Calculated properties

| compound | symmetry | case | experiment | method | remark | result |
|---|---|---|---|---|---|---|
| Cu₂HfSeS₂ | C2/m | - | - | r2SCAN | - | energy above hull 24 meV/atom; cohesive energy 4.72 eV/atom; density 6.51 g/cm³; formation energy with spin-orbit coupling -0.955 eV/atom |
| Ti₂GaN(0001) (P6₃/mmc)/LaRu₂(111) (Fd3̄m) junction | - | - | - | r2SCAN+rVV10 | - | work of separation 3.42 J/m²; shortest distance across 2.45 Å; contact potential 2.84 eV |
| Na₂MnRh₂Se₆ | C2/m | - | - | r2SCAN | - | mean Bader basin volume (Na) 9.9 Å³; mean Bader basin volume (Mn) 10.5 Å³; mean Bader basin volume (Rh) 15.5 Å³; mean Bader basin volume (Se) 30.0 Å³ |
| MnPdPtCu | F4̄3m | - | - | r2SCAN | - | bulk modulus 173 GPa |
| trigonal selenium | P3₂21 | on the r2SCAN+D4 structure | refractive index = 2.98 (at 488 nm, in the basal plane), size of the birefringence = 1.04 (trigonal) | r2SCAN | of the electrons alone, at long wavelengths | refractive index 3.12; birefringence 0.763 |
| lithium hexachloroniobate (LiNbCl₆) | R3̄ | W incorporated on the Nb sublattice (W(Nb)) | - | HSE06 | further charges may be stable; The perfect crystal gains by a distortion that a defect or a carrier set off in another calculation, so it is probably unstable at 0 K, and these numbers are for the undistorted form | transition level above valence band (+1/0) 1.92 eV; transition level below conduction band (+1/0) 1.21 eV; transition level above valence band (0/-1) 2.91 eV; transition level below conduction band (0/-1) 0.22 eV |
| TlMg₄Mn₆O₁₅ | R32 | - | - | r2SCAN+U | - | electron mass (in the ab plane) 3.2 m_e; electron mass (along c) 1.9 m_e |
| W₂Fe₃Ir₄ | C2/m | - | - | r2SCAN | - | mean Bader charge (W) 0.98 e; mean Bader charge (Fe) 0.48 e; mean Bader charge (Ir) -0.85 e |
| alpha-magnesium pyrovanadate | P2₁/c | vanadium interstitial | - | HSE06 | - | transition level above valence band (+1/0) 3.13 eV; transition level below conduction band (+1/0) 1.65 eV; transition level above valence band (0/-1) 3.52 eV; transition level below conduction band (0/-1) 1.26 eV |
| PtCuAl | Ama2 | - | - | r2SCAN+SOC | - | density of states within about 0.2 eV of the Fermi level 0.332 states/eV per atom |
| Sr3GeO | Pnma | Ge 3d5/2 core level | - | HSE06 | - | binding energy from the valence band top 27.50 eV |
| BaPtInSn2 | Imm2 | - | - | r2SCAN | - | colour CIELAB (L*) 78; colour CIELAB (a*) 3; colour CIELAB (b*) -1; colour CIELAB (C*) 3 |